PBEsol predicts that Ta4VW (P4mm) has a calculated VBM–CBM gap of 0.0 eV.